According to r2SCAN+D3(BJ)-ATM, monoclinic SnBa4SiO8 [Pm] has a unit cell volume of 256.1 Å³ and a number of formula units Z of 1.
At the r2SCAN level, trigonal CoFe2 [P-3m1] shows a unit cell volume of 34.38 Å³, a number of formula units Z of 1 and a volume per atom of 11.46 Å³.
At the PBE level, orthorhombic IrZrSi2 [Pmn21] shows a unit cell volume of 125.2 Å³ and a number of formula units Z of 2.
According to PET-MAD-S 1.6 (machine-learned potential), HfNbO4 [Pc] has a unit cell volume (12 atoms) of 134.5 Å³.
According to r2SCAN+rVV10, HfSSe [P3m1] has a unit cell volume of 71.20 Å³ and a number of formula units Z of 1.
According to LDA, LiBaP [Cmcm] has a unit cell volume of 290.2 Å³ and a number of atoms in the cell of 12.
At the r2SCAN level, monoclinic SnIn4O8 [C2/m] shows a unit cell volume of 374.1 Å³ and a number of atoms in the cell of 26.
According to PBE+SOC, NaCl-type CsCl has a unit cell volume (8 atoms) of 352.1 Å³ and a volume per atom of 44.01 Å³.
According to PBEsol, hexagonal W2Ti3Si3 [P63/mcm] has a unit cell volume (Z = 2) of 238.9 Å³.
According to PET-MAD-S 1.6+D3(BJ) (machine-learned potential), rhombohedral GaZn3ScO6 [R3m] has a unit cell volume (hexagonal axes, Z = 3) of 375.4 Å³ and a volume per atom of 11.37 Å³.
At the r2SCAN+rVV10 level, tetragonal PaGeSe [I4/mmm] shows a unit cell volume (Z = 4) of 261.4 Å³.
According to r2SCAN, tetragonal TcRbF8 [I4mm] has a unit cell volume of 302.6 Å³, a number of formula units Z of 2 and a volume per atom of 15.13 Å³.
According to PBEsol, monoclinic TaLa2NaO6 [P21/c] has a unit cell volume of 274.2 Å³ and a number of formula units Z of 2.
At the r2SCAN+rVV10 level, rhombohedral BiTl2NaF6 [R-3] shows a unit cell volume (hexagonal axes) of 522.3 Å³ and a number of formula units Z of 3.
According to r2SCAN+U, tetragonal Ni3K2Cs2F10 [I4/mmm] has a unit cell volume (Z = 2) of 515.4 Å³ and a volume per atom of 15.16 Å³.
According to PBEsol, monoclinic InAl2YN4 [P2/m] has a unit cell volume of 86.60 Å³ and a number of formula units Z of 1.
According to PBEsol, monoclinic CdSr2BaGe4Si [Cm] has a unit cell volume (Z = 2) of 455.6 Å³.
At the PET-OMat-S (machine-learned potential) level, tetragonal CoMo3 [P4/mmm] shows a unit cell volume of 58.60 Å³ and a number of formula units Z of 1.
According to MS-B86bl, tetragonal RhBaGe3 [I4mm] has a unit cell volume (Z = 2) of 211.1 Å³.
At the r2SCAN level, Ba3Sr3Ge4 [Amm2] shows a unit cell volume of 695.4 Å³, a number of atoms in the cell of 20 and a volume per atom of 34.77 Å³.
According to r2SCAN, tetragonal Pt5Cr [P4/mmm] has a unit cell volume of 90.06 Å³ and a number of atoms in the cell of 6.
According to r2SCAN+U, monoclinic Cr2RbF6 [C2/m] has a unit cell volume of 557.6 Å³ and a number of formula units Z of 4.
At the PET-OMAD-S (machine-learned potential) level, tetragonal ordered In0.2Al0.8P [I-4] shows a unit cell volume of 426.4 Å³ and a number of atoms in the cell of 20.
At the PBE+D3(BJ) level, ZrHfSe4 [P-3m1] shows a unit cell volume of 291.1 Å³ and a number of atoms in the cell of 12.